We ran r2SCAN+SOC on cesium copper carbide (CsCuC2) [P4/mmm, No. 123] and found that its unit cell volume is 112.9 Å³, its number of formula units Z is 1 and its volume per atom is 28.22 Å³.
When gallium aluminum arsenide (Ga5AlAs6) [P31m, No. 157] is calculated with GFN1-xTB (tight binding), the cell volume V (12 atoms) is 283.4 Å³.
We ran r2SCAN+rVV10 on ordered In0.75Ga0.25Sb [P-43m, No. 215] and found that its volume of the unit cell is 264.3 Å³, its number of atoms in the cell is 8 and its volume per atom is 33.04 Å³.
We ran PBEsol on zirconium niobium nitride (Zr6NbN7) [R-3m, No. 166] and found that its conventional cell volume (hexagonal axes) is 486.6 Å³ and its number of formula units Z is 3.
We ran PBEsol on Nb10Pb7 [P-31m] and found that its unit cell volume is 350.5 Å³ and its number of atoms in the cell is 17.
We ran PBEsol on intermetallic Mn2Pd [P-3m1, No. 164] (remark: doubtful) and found that its volume of the unit cell (Z = 1) is 35.41 Å³.
We ran r2SCAN on AgTaO3 [P4/mbm] and found that its unit cell volume is 121.5 Å³ and its number of formula units Z is 2.
We ran r2SCAN on Ca2MnCuZn2Si2 [Pmmn, No. 59] and found that its unit cell volume is 300.6 Å³ and its number of formula units Z is 2.
We ran PET-OMat-S (machine-learned potential) on magnesium neodymium platinum germanide (MgNdPtGe2) [I-4m2, No. 119] and found that its unit cell volume (10 atoms) is 197.7 Å³ and its volume per atom is 19.77 Å³.
We ran r2SCAN on molybdenum aluminum germanide (Mo3Al4Ge2) [C2, No. 5] and found that its unit-cell volume is 270.4 Å³, its number of atoms in the cell is 18 and its volume per atom is 15.02 Å³.
We ran PET-OMAD-S (machine-learned potential) on α-diplatinum silicide (remark: doubtful) and found that its volume of the unit cell (6 atoms) is 91.41 Å³ and its volume per atom is 15.23 Å³.
We ran HSE06 on SrZnInGa2 [C2] and found that its volume of the conventional unit cell is 226.7 Å³ and its number of formula units Z is 2.
We ran PBE on Fe2MnNiB2 [Fmm2] and found that its unit cell volume is 218.3 Å³ and its number of formula units Z is 4.
We ran PBEsol on Ca2Pb3O8 [C2/m] and found that its cell volume V (26 atoms) is 394.8 Å³.
When cesium sodium rhodium iodide (Cs2NaRhI6) [Fm-3m, No. 225] is calculated with r2SCAN+rVV10, the unit cell volume is 1547 Å³, the number of formula units Z is 4 and the volume per atom is 38.67 Å³.
When lithium cobalt chloride (Li6CoCl8) [Fm-3m, No. 225] is calculated with r2SCAN+U, the volume of the unit cell is 1071 Å³ and the number of atoms in the cell is 60.